Calculated properties

FeB-type GeZr by r2SCAN, harmonic, at constant volume → harmonic vibrational heat capacity at 298 K calculated with r2SCAN 46.8 J/(mol K)
Zr2Ge (space group I4/mcm) by r2SCAN, harmonic, at constant volume → harmonic vibrational heat capacity at 298 K calculated with r2SCAN 70.5 J/(mol K)